## tetragonal NbSn2Te2 (I4/mmm)
PBEsol+DMFT results
electronic specific heat coefficient Cel/T: 7.995 mJ/(mol K²)

## scheelite-type hafnium germanate (HfGeO4)
r2SCAN, quasi-harmonic to first order, at constant pressure, with the electrons' part, if any results
constant-pressure heat capacity Cp at 300 K computed with the r2SCAN functional: 108.0 J/(mol K)

## rutile niobium dioxide (NbO2)
PBEsol+DMFT results
electronic specific heat coefficient Cel/T: 4.203 mJ/(mol K²)

## Sr3Mg2In (P-3m1)
r2SCAN meta-GGA results
E_above_hull: 46 meV per atom
cohesive energy (E_coh): 2.10 eV per atom
DOS at the Fermi level: 0.65 per eV per atom
γ_band: 9.24 mJ/(mol K²)
crystallographic density Dx: 3.35 g cm⁻³